KCuRuF6 (C2) by r2SCAN → magnetic moment 0.22 μB/atom
ZrLi₈O₆ (R3̄) by r2SCAN shifted to the HSE06 gap → onset of direct absorption at 1 per μm 6.93 eV, calculated onset above band gap 0.28 eV, onset of direct absorption at 10 per μm 7.02 eV, direct absorption at 589 nm 0.00 per μm, efficiency of an ideal solar cell 0.5 μm thick by direct absorption 0.0 %